Simulation summary

orthorhombic CuZnGa2AlNH3Se5S (space group Pmn2_1) by rev-vdW-DF2 -> volume of the unit cell 576.9 Å³, number of atoms in the cell 30
alpha-BeCl2 (space group Ibam) by optB88-vdW -> volume of the unit cell (12 atoms) 260.4 Å³
tetragonal Ni2LiF5 (space group I4_1/amd) by r2SCAN+U -> volume of the conventional unit cell (Z = 4) 401.0 Å³, volume per atom 12.53 Å³
BiNi2GaO6 (space group R3) by hybrid DFT (HSE06) -> cell volume V (hexagonal axes, Z = 3) 319.1 Å³, volume per atom 10.64 Å³
rhombohedral Al2NP (space group R3m) by MACE-MPA-0 (machine-learned potential) -> conventional cell volume (hexagonal axes) 181.9 Å³, number of atoms in the cell 12
monoclinic AuRbO2 (space group C2/m) by DFT (r2SCAN) -> volume of the conventional unit cell 147.9 Å³, number of formula units Z 2, volume per atom 18.49 Å³
trigonal ordered Mg0.25Zn0.75O (space group P3m1) by DFT-PBEsol -> unit cell volume (16 atoms) 189.8 Å³, volume per atom 11.86 Å³
YZr4N5 (space group Immm) by DFT (r2SCAN) -> unit cell volume (Z = 2) 249.6 Å³, volume per atom 12.48 Å³
SnCF8 (space group Pc) by DFT (r2SCAN) -> unit cell volume (Z = 2) 295.8 Å³
AgAlO2 (space group P3m1) by DFT (r2SCAN) -> cell volume 42.75 Å³, number of formula units Z 1, volume per atom 10.69 Å³
monoclinic In2TeS4 (space group C2/m) by PBEsol+D3(BJ) (remark: doubtful: it relaxed to a cell whose proportions differ from the given one's by over 8%) -> unit cell volume 325.4 Å³, number of atoms in the cell 14
LaSbS3 (space group P21/m) by r2SCANh -> cell volume V (Z = 2) 247.9 Å³, volume per atom 24.79 Å³
hexagonal RhMgP (space group P6_3/mmc) by r2SCAN+rVV10 -> conventional cell volume (Z = 2) 98.58 Å³
tetragonal ordered Ba0.5Sr0.5RuO3 (space group P4/mmm) by MACE-MPA-0 (machine-learned potential) -> volume of the conventional unit cell (10 atoms) 130.0 Å³, volume per atom 13.00 Å³
tetragonal SnAlAg4 (space group P4/mmm) by DFT (r2SCAN) -> conventional cell volume (6 atoms) 109.3 Å³
monoclinic SnH4 (space group C2/c) by r2SCAN+D3(BJ)-ATM -> unit-cell volume 303.6 Å³, number of formula units Z 4
YbZnSi (space group P63/mmc) by hybrid DFT (HSE06) -> unit cell volume 126.2 Å³, number of formula units Z 2, volume per atom 21.03 Å³
rhombohedral Zn4HgSeTe4 (space group R3m) by PET-OMAD-S+D3(BJ) (machine-learned potential) -> conventional cell volume (hexagonal axes) 811.7 Å³, number of formula units Z 3
hexagonal Si2O3 (space group P6_322) by DFT (r2SCAN) -> cell volume 152.5 Å³, number of atoms in the cell 10, volume per atom 15.25 Å³
orthorhombic TiTe (space group Pnma) by DFT (r2SCAN) -> unit cell volume 179.8 Å³, number of atoms in the cell 8
cubic InLi2Ce (space group Fm-3m) by DFT-PBEsol -> volume of the unit cell 330.4 Å³, number of formula units Z 4, volume per atom 20.65 Å³
monoclinic Ni3PdGeSi3 (space group Pm) by PET-OMat-S (machine-learned potential) -> volume of the unit cell (Z = 1) 106.1 Å³, volume per atom 13.27 Å³
rhombohedral HfZn2GeO6 (space group R3) by DFT-PBEsol -> unit cell volume (hexagonal axes, 30 atoms) 314.4 Å³
orthorhombic RhAsTe (space group Pca2_1) by PET-MAD-S 1.6 (machine-learned potential) -> volume of the unit cell 239.2 Å³, number of formula units Z 4, volume per atom 19.93 Å³
triclinic WSc2Te5 (space group P1) by r2SCAN+rVV10 -> unit cell volume (32 atoms) 915.5 Å³, volume per atom 28.61 Å³
tetragonal CrCu2LiO3 (space group P4_2/mnm) by PBE+U -> unit cell volume 317.2 Å³, number of formula units Z 4, volume per atom 11.33 Å³
Y2CoPt (space group P4/mmm) by DFT-PBEsol -> conventional cell volume 77.23 Å³, number of atoms in the cell 4, volume per atom 19.31 Å³
trigonal VPd3Hg2Se6 (space group P-3m1) by DFT (r2SCAN) -> volume of the conventional unit cell (12 atoms) 252.8 Å³
trigonal MnPdCoFe3 (space group P3m1) by DFT (r2SCAN) -> cell volume (6 atoms) 76.58 Å³, volume per atom 12.76 Å³
orthorhombic Al2NiCo (space group Pmm2) by PET-OMat-S (machine-learned potential) -> unit cell volume 49.59 Å³, number of formula units Z 1
monoclinic FeP2O7 (space group P2_1) by r2SCAN+U -> cell volume V 271.6 Å³, number of atoms in the cell 20, volume per atom 13.58 Å³
rock-salt NaCl (space group Fm-3m) by DFT-PBEsol -> conventional cell volume (Z = 4) 175.0 Å³